compound; space group; case; method; result
orthorhombic HfNb2P; No. 63; under biaxial strain of +3% in the (001) plane; DFT-r2SCAN; "longest center-to-vertex distance in the Nb coordination polyhedron 3.197 Å; strain along the (001) plane normal -2.127 %"
Nb5B6; Cmmm; -; DFT-r2SCAN; longest center-to-vertex distance in the Nb coordination polyhedron 2.579 Å